- tetragonal Ag2YGaSe4 (I-4): HSE06 cell volume V (16 atoms) 446.3 Å³